SevenNet-0 (machine-learned potential) gives calcium peroxide (CaO2) (I4/mmm, tetragonal) a volume of the unit cell of 75.06 Å³, a number of atoms in the cell of 6 and a volume per atom of 12.51 Å³.
r2SCAN predicts that In2GaAlP2As2 (C2, monoclinic) has a unit cell volume of 385.6 Å³ and a number of formula units Z of 2.
PBEsol predicts that corundum-type Mg4Ta2O9 has a volume of the conventional unit cell of 323.4 Å³ and a number of atoms in the cell of 30.
PBEsol gives Sr3CaZn2N3Cl3 (Cm) a unit cell volume (24 atoms) of 455.4 Å³.
r2SCAN gives MgPd6Tl (Fm-3m, cubic) a cell volume of 509.4 Å³, a number of atoms in the cell of 32 and a volume per atom of 15.92 Å³.
r2SCAN predicts that CaBi2F11 (Ibam, orthorhombic) has a unit cell volume of 884.2 Å³ and a number of formula units Z of 4.
r2SCAN gives GaAlN2 (R-3m, rhombohedral) a unit-cell volume (hexagonal axes) of 105.9 Å³, a number of atoms in the cell of 12 and a volume per atom of 8.823 Å³.
r2SCAN predicts that Ba3Cd2Sb4 (C2/m, monoclinic) has a unit-cell volume of 639.7 Å³ and a number of atoms in the cell of 18.